{"formula": "hexagonal Nb3CN2", "sg": "No. 187", "case": "neutral vacancy on the niobium sublattice (V_Nb) (next to 6 N), 24-atom simulation cell", "xc": "SCAN", "near-Fermi-level density of states (DOS, window half-width ≈ 0.4 eV) [states/eV per atom]": 0.353}